rhombohedral ordered ZnS0.2Se0.6Te0.2 (R3m) / Stillinger-Weber (force field) / unit cell volume (hexagonal axes) 705.1 Å³ / number of atoms in the cell 30
rhombohedral cesium calcium indium iodide Cs3CaIn3I8 (R-3m) / r2SCAN+rVV10 / cell volume (hexagonal axes) 2255 Å³ / number of atoms in the cell 45
B3 BeTe / RPBE / cell volume V 187.0 Å³ / number of atoms in the cell 8
trigonal SnMo2Se4Te2 (P3m1) / r2SCAN+rVV10 / conventional cell volume 222.0 Å³ / number of formula units Z 1
Li2ScTaRh4 (R-3m) / MACE-MPA-0 (machine-learned potential) / volume of the conventional unit cell (hexagonal axes, 24 atoms) 351.1 Å³
tetragonal intermetallic HfCu2 (I4/mmm) / PET-OMAD-S (machine-learned potential) / unit cell volume 87.66 Å³ / number of atoms in the cell 6
rhombohedral lutetium aluminum gallium oxide Lu2AlGaO6 (R3) / DFT (PBEsol) / unit cell volume (hexagonal axes) 320.1 Å³ / number of formula units Z 3
hexagonal CsPuO2(CO3) (P6_3/mmc) / r2SCAN+U / cell volume 272.0 Å³ / number of atoms in the cell 16
Co3N (P6322) / HSE06 hybrid DFT (remark: doubtful) / unit cell volume (Z = 2) 89.19 Å³ / volume per atom 11.15 Å³
tetragonal Nb9O21(AsO4) (I-4) / r2SCAN meta-GGA / volume of the conventional unit cell 947.8 Å³ / number of atoms in the cell 70 / volume per atom 13.54 Å³
cubic magnesium beryllium telluride Mg3BeTe4 (P-43m) / r2SCAN meta-GGA / cell volume (Z = 1) 245.9 Å³
BaPbHgO2Br2 (Cm) / r2SCAN meta-GGA / cell volume 353.7 Å³ / number of atoms in the cell 14
tetragonal yttrium scandium indium nitride Y2ScInN4 (P4mm) / PET-OMAD-S (machine-learned potential) / volume of the unit cell 105.2 Å³ / number of formula units Z 1 / volume per atom 13.15 Å³
orthorhombic intermetallic Pt2Ni3AgAl6 (Amm2) / r2SCAN meta-GGA / unit cell volume 319.8 Å³ / number of atoms in the cell 24
L12 HfAl3 (Pm-3m) / SCAN / unit cell volume (Z = 1) 66.49 Å³
orthorhombic bismuth magnesium vanadium oxide BiMg2VO6 (Pnma) / r2SCAN meta-GGA / volume of the unit cell 528.0 Å³ / number of atoms in the cell 40
rock-salt VC (Fm-3m) / DFT-LDA / unit-cell volume 68.43 Å³ / number of atoms in the cell 8
hexagonal gallium selenide GaSe (P6_3/mmc) / DFT (PBE) / volume of the conventional unit cell 86.25 Å³ / number of atoms in the cell 4 / volume per atom 21.56 Å³
monoclinic CsKC4N6 (C2/c) / r2SCAN meta-GGA / cell volume 1782 Å³ / number of formula units Z 8 / volume per atom 18.56 Å³
orthorhombic intermetallic MoCoPt2 (Cmcm) / HSE06 hybrid DFT (remark: doubtful) / cell volume V (Z = 4) 231.7 Å³ / volume per atom 14.48 Å³
Ba8Ga4HfTiTe2O24 (R-3m) / r2SCAN meta-GGA / volume of the unit cell (hexagonal axes) 1675 Å³ / number of atoms in the cell 120 / volume per atom 13.96 Å³
VAlO2 (R-3m) / DFT-LDA / cell volume (hexagonal axes) 119.6 Å³ / number of formula units Z 3
orthorhombic titanium iridium nickel germanide Ti2IrNiGe2 (Pmn2_1) / PET-OMat-S (machine-learned potential) / unit cell volume (12 atoms) 177.8 Å³ / volume per atom 14.82 Å³
monoclinic LiSbF4 (P2_1/c) / r2SCAN+rVV10 / unit cell volume 344.9 Å³ / number of formula units Z 4 / volume per atom 14.37 Å³